Simulation summary

Hf2CoNi6 (space group C2/m) by r2SCAN => states at the Fermi level 0.78 per eV per atom
In2GeTe (space group I-42d), p-type conduction by HSE06+SOC => highest power factor over relaxation time (with a coefficient of at least 100 microvolt per K, 300 K) 5.4 ×10¹⁰ W/(m K² s), highest power factor over relaxation time (with a coefficient of at least 100 microvolt per K, 600 K) 20 ×10¹⁰ W/(m K² s)
Ti3V2Os3 (10-11) surface (space group R-3m) by r2SCAN => surface energy 2.90 J/m2
tusionite (MnSn(BO3)2), (01-12) face, top layer a half-occupied layer of O, then a half-occupied layer of B2O2, a half-occupied layer of O and MnSn, from the bulk band edges by r²SCAN+U => surface ionization energy 7.11 eV
FeIr (space group Pm-3m) by r2SCAN => magnetisation μ0M in r2SCAN 0.00 T
Mn7Ni (space group Im-3m) by PBEsol => volume 10.5 Å³/atom
Na2PdF4 (space group P21/c) by r2SCAN => mean phonon frequency (Na) 200 cm-1, mean phonon frequency (Pd) 186 cm-1, mean phonon frequency (F) 287 cm-1
Hf3Pt4Si4 (space group Immm) by r2SCAN => resistivity times mean free path along worst axis 79.6 ×10⁻¹⁶ Ω m²
Ga2AlSb3 (space group I-4m2), at 300 K by r²SCAN+rVV10 => lattice thermal conductivity (a) 40 W/(m K), lattice thermal conductivity (b) 40 W/(m K), lattice thermal conductivity (c) 29 W/(m K)
Mn2Rh5GeB2 (space group P4/mbm) by r2SCAN => field gradient Vzz (Mn) -1.98 ×10²¹ V/m², field gradient's asymmetry (Mn) 0.68, quadrupole coupling size (Mn) 15.8 MHz, highest NQR line (Mn) 4.40 MHz, field gradient Vzz (Ge) 9.31 ×10²¹ V/m², field gradient's asymmetry (Ge) 0.00
Ba2GaRuO6 (space group Fm-3m) by r2SCAN => electrons per atom (filled shells, Ru 4d) 5.7, band centre from the valence band top (filled shells, Ru 4d) -4.16 eV, electrons per atom (filled shells, O 2p) 5.1, band centre from the valence band top (filled shells, O 2p) -2.67 eV
silver jarosite (AgFe3(SO4)2(OH)6) by r²SCAN+U => rms displacement at 298 K (Ag, c) 0.108 Å, rms displacement at 298 K (Ag, perpendicular to c) 0.215 Å, rms displacement at 298 K (Fe, c) 0.091 Å, rms displacement at 298 K (Fe, perpendicular to c) 0.077 Å, rms displacement at 298 K (H, c) 0.182 Å, rms displacement at 298 K (H, perpendicular to c) 0.144 Å